Compound & Space group & System & Functional & Remark & Result \\
\hline
Rb$_{3}$TlTe$_{4}$ & Immm, orthorhombic & - & r2SCAN shifted to the HSE06 gap+SOC & - & refractive index at long wavelengths 2.73; electronic permittivity 7.43; refractive index at 589 nm 2.72; birefringence at long wavelengths 1.441; birefringence at 589 nm 1.997; onset of direct absorption at 1 per μm 0.67 eV \\
Sc$_{5}$TiIn$_{2}$ & Amm2, orthorhombic & - & r2SCAN meta-GGA & - & electrons per atom (filled shells, Sc 3d) 1.8; band centre from the Fermi level (filled shells, Sc 3d) -1.26 eV; electrons per atom (filled shells, Ti 3d) 2.9; band centre from the Fermi level (filled shells, Ti 3d) -1.05 eV; electrons per atom (filled shells, In 5s) 1.2; band centre from the Fermi level (filled shells, In 5s) -6.01 eV \\
Na2Mg(SO3)2·2H2O & P-1 & holes & HSE06+SOC & The holes are so heavy that they may hop rather than move in bands, which the calculation assumes & Seebeck coefficient at 300 K (doping 1e+18 per cm³) 798 μV/K; Seebeck coefficient at 300 K (doping 1e+19 per cm³) 600 μV/K; Seebeck coefficient at 300 K (doping 1e+20 per cm³) 401 μV/K; Seebeck coefficient at 300 K (doping 1e+21 per cm³) 197 μV/K \\
perovskite gadolinium indate & - & T = 300 K & r2SCAN meta-GGA & - & lattice thermal conductivity 1.8 W/(m K); isotopically pure lattice thermal conductivity 1.8 W/(m K); lattice thermal conductivity in 100 nm grains 1.6 W/(m K); lattice thermal diffusivity 0.70 mm²/s; isochoric heat capacity 2.58 MJ/(m³ K); heat capacity weighted anharmonic linewidth percent of frequency 7.1 \\
silver indium telluride & P$\bar{4}$m2, tetragonal & T = 300 K & r2SCAN+rVV10 & - & median free path (heat carriers) 19 nm; median speed (heat carriers) 1.4 km/s; median lifetime (heat carriers) 15 ps \\
Mg$_{2}$CoNb$_{2}$O$_{8}$ & C2/c, monoclinic & - & HSE06 hybrid DFT & - & calculated least direct gap 3.96 eV; calculated band gap with spin-orbit coupling 3.85 eV \\
Mg$_{4}$NiRh$_{3}$ & R$\bar{3}$m, rhombohedral & - & r2SCAN meta-GGA & - & energy of formation -0.40 eV/atom \\
RbNaPtS$_{2}$ & Cmc2$_{1}$, orthorhombic & - & r2SCAN meta-GGA & - & quadrupole coupling size (Na) 1.68 MHz; highest NQR line (Na) 0.838 MHz \\
SnSi2Ge2C & Pc & 2 + 2 superlattice & r2SCAN meta-GGA & - & mean distance from Ge to its nearest neighbour 2.254 Å; mean distance from Si to its nearest neighbour 2.145 Å \\
lanthanum dioxycarbonate & Ama2, orthorhombic & - & r2SCAN meta-GGA & - & mean electron mass 1.50 m_e \\
C$_{4}$H$_{6}$ClLiO$_{6}$ & P$\bar{1}$, triclinic & hole carriers & r2SCAN+SOC & The holes are so heavy that they may hop rather than move in bands, which the calculation assumes & Seebeck coefficient at 900 K (doping 1e+18 per cm³) 867 μV/K; Seebeck coefficient at 900 K (doping 1e+19 per cm³) 669 μV/K; Seebeck coefficient at 900 K (doping 1e+20 per cm³) 470 μV/K; Seebeck coefficient at 900 K (doping 1e+21 per cm³) 270 μV/K \\
phosphenic fluoride & P2$_{1}$2$_{1}$2$_{1}$, orthorhombic & - & r2SCAN+rVV10 & without LO-TO splitting & top optical phonon 1404 cm-1 \\
Rb2MoOF5 & I4mm & - & HSE06 hybrid DFT & - & calculated band gap 3.30 eV \\
Sc$_{5}$C$_{3}$N & P6$_{3}$mc, hexagonal & +3% [0001]/[1$\bar{1}$00] shear strain & DFT (PBEsol) & - & calculated band gap 0.00 eV \\
europium monosilicide & Cmcm, orthorhombic & - & r2SCAN meta-GGA & - & net moment 3.58 μB/atom \\
InGa$_{4}$AlP$_{6}$ & P3m1, trigonal & - & PET-OMat-S (machine-learned potential) & - & volume 21.8 Å³/atom \\
Bi$_{2}$Fe$_{2}$Al$_{2}$O$_{9}$ & Pbam, orthorhombic & - & HSE06 hybrid DFT & - & calculated band gap 4.11 eV \\
Ba3(AsO4)2 & R-3m & - & r2SCAN meta-GGA & - & shear modulus 36 GPa; Young's modulus 94 GPa \\
LaCuFeO$_{4}$(O$_{2}$) & P1, triclinic & - & r2SCAN+U shifted to the HSE06 gap & - & refractive index at long wavelengths 2.23; electronic permittivity 4.96; refractive index at 589 nm 2.55; birefringence at long wavelengths 0.323; birefringence at 589 nm 0.560; onset of direct absorption at 1 per μm 2.35 eV \\
Sc$_{4}$Pt$_{2}$CuAu & R$\bar{3}$m, rhombohedral & - & r2SCAN meta-GGA & - & field gradient Vzz (Cu) 0.07 ×10²¹ V/m²; field gradient's asymmetry (Cu) 0.00; quadrupole coupling size (Cu) 0.387 MHz; highest NQR line (Cu) 0.193 MHz \\
NiPt$_{2}$ & Immm, orthorhombic & - & r2SCAN meta-GGA & - & volume 14.0 Å³/atom \\
ordered InTe$_{0.5}$Se$_{0.5}$ & R3m, rhombohedral & - & r2SCAN meta-GGA & - & volume 34.1 Å³/atom \\
TlAg$_{2}$VCl$_{6}$ & P1, triclinic & - & r2SCAN+U+rVV10 & - & energy above hull 50 meV/atom; density 4.63 g/cm³; formation energy with spin-orbit coupling -1.026 eV/atom \\
HfZn & Pm$\bar{3}$m, cubic & - & r2SCAN meta-GGA & - & colour CIELAB (L*) 80; colour CIELAB (a*) -2; colour CIELAB (b*) 2; colour CIELAB (C*) 2 \\
BaAg$_{7}$Al$_{5}$ & Imm2, orthorhombic & - & r2SCAN meta-GGA & - & mean Bader basin volume (Ba) 23.8 Å³; mean Bader basin volume (Ag) 21.2 Å³; mean Bader basin volume (Al) 14.2 Å³ \\
Pt$_{5}$Cu$_{3}$ & R$\bar{3}$m, rhombohedral & - & r2SCAN meta-GGA & - & states at the Fermi level 0.51 per eV per atom \\
amorphous SiO2/largely crystalline HfO2 with an oxide layer of 50% Nb and 50% Ta & - & - & r2SCAN with HSE06's opening & a learned potential made the glass & calculated slab gap 4.347 eV \\
KMnHfS$_{3}$ & Cmcm, orthorhombic & - & r2SCAN meta-GGA & - & quadrupole coupling size (Mn) 34.4 MHz; highest NQR line (Mn) 10.3 MHz; field gradient Vzz (Hf) -4.44 ×10²¹ V/m²; field gradient's asymmetry (Hf) 0.67; quadrupole coupling size (Hf) 362 MHz; highest NQR line (Hf) 73.8 MHz \\
KLiCeBr$_{5}$ & C2/c, monoclinic & - & r2SCAN+U & - & band centre from the valence band top (filled shells, Br 4p) -2.17 eV \\
Y$_{3}$InO$_{6}$ & R$\bar{3}$, rhombohedral & point defect In$_\text{Y}$, at the chemical potential limit most favorable to the defect & r2SCAN with HSE06 band edges & further charges may be stable & formation energy with Fermi level at valence band top (charge 0) 0.39 eV \\
TaSb3O8 & Pc & - & r2SCAN meta-GGA & - & largest Pockels coefficient 5.50 pm/V; largest n3r 58.1 pm/V; largest n3r over the permittivity along the field 1.67 pm/V \\
SnSb$_{2}$Te$_{4}$(0001) (R$\bar{3}$m)/Bi$_{2}$Al$_{4}$O$_{9}$(010) (Pbam) interface & - & - & r2SCAN+rVV10 & - & work of separation 0.168 J/m²; shortest distance across 3.43 Å; interface dipole 0.0997 eV \\